calcium metavanadate (#12) by SevenNet-0 (machine-learned potential) (remark: doubtful: it relaxed to a cell whose proportions differ from the given one's by over 8%) → cell volume (18 atoms) 289.2 Å³, volume per atom 16.07 Å³
KAu2PSe4 (I222) by DFT (r2SCAN) → cell volume (16 atoms) 456.3 Å³, volume per atom 28.52 Å³
BaMnSe3 (#15) by r2SCAN+rVV10 → cell volume 502.8 Å³, number of formula units Z 4
Cd3STe2 (P1) by DFT (PBEsol) → cell volume 326.3 Å³, number of formula units Z 2
Ti4FeAl2O (#164) by GAM (remark: doubtful: it relaxed to a cell whose proportions differ from the given one's by over 8%) → cell volume 114.5 Å³, number of atoms in the cell 8
ordered Ba0.5Sr1.5Zn (#99) by r2SCAN+SOC → cell volume 233.2 Å³, number of atoms in the cell 6
Ir3Ge7-type molybdenum antimonide by DFT (r2SCAN) → cell volume (40 atoms) 890.2 Å³
K2NaAlP2 (Ibam) by DFT (r2SCAN) → cell volume (24 atoms) 604.1 Å³, volume per atom 25.17 Å³
MgZnSe2 (Cm) by DFT (PBE) → cell volume (16 atoms) 403.8 Å³
GeSi4C5 (P3m1) by PET-MAD-S 1.6 (machine-learned potential) → cell volume 106.7 Å³, number of formula units Z 1, volume per atom 10.67 Å³
GeSi3 (#42) by DFT (PBE) → cell volume 359.9 Å³, number of formula units Z 4
FeAl8Mo7O24 (#8) by r2SCAN+U → cell volume (Z = 2) 950.4 Å³, volume per atom 11.88 Å³
ZnMoO4 (Fd-3m) by DFT (r2SCAN) → cell volume (Z = 8) 628.8 Å³, volume per atom 13.10 Å³
copper(I) tetracyanoborate (#215) by r2SCAN+rVV10 → cell volume (10 atoms) 154.9 Å³, volume per atom 15.49 Å³
GeSi2 (#164) by DFT (r2SCAN) → cell volume (12 atoms) 251.2 Å³
NaBiZrTiO6 (Cm) by MACE-MPA-0 (machine-learned potential) → cell volume (20 atoms) 339.5 Å³
NiScRhO5 (#9) by r2SCAN+U → cell volume 331.8 Å³, number of formula units Z 4
V5Mo3MnSn (Cm) by DFT (PBE) → cell volume (20 atoms) 289.8 Å³
YScAl4 (F-43m) by hybrid DFT (HSE06) → cell volume 460.5 Å³, number of atoms in the cell 24, volume per atom 19.19 Å³
Hg2ZnSe3 (#156) by MACE-MPA-0 (machine-learned potential) → cell volume 341.2 Å³, number of formula units Z 2
In6GaBi (#123) by DFT (PBEsol) → cell volume (8 atoms) 204.0 Å³, volume per atom 25.49 Å³
Cs3Li2SiAs3 (#12) by optB86b-vdW → cell volume 1023 Å³, number of atoms in the cell 36
LiCoSeS (#156) by DFT (r2SCAN) → cell volume 61.68 Å³, number of formula units Z 1
Zn3Ga2Se6 (C2) by hybrid DFT (HSE06) → cell volume (22 atoms) 528.0 Å³
MnFe5 (#38) by DFT (r2SCAN) → cell volume (12 atoms) 151.3 Å³
SrMg2N2 (P-3m1) by PBE+D3 → cell volume 73.42 Å³, number of formula units Z 1
BaSn2S2 (#164) by r2SCAN+rVV10 → cell volume (Z = 1) 171.8 Å³
cubic titanium hydride by rev-vdW-DF2 → cell volume 85.44 Å³, number of formula units Z 4
ε-Ag3Sn by MACE-MPA-0 (machine-learned potential) → cell volume 155.8 Å³, number of formula units Z 2
Sr2Y2AgAuSe6 (Amm2) by r2SCAN+SOC → cell volume 614.8 Å³, number of atoms in the cell 24, volume per atom 25.62 Å³
Y3Al2Sn4 (#12) by DFT (r2SCAN) → cell volume (18 atoms) 459.0 Å³
Li2PbWO6 (#83) by DFT (PBEsol) → cell volume 120.0 Å³, number of atoms in the cell 10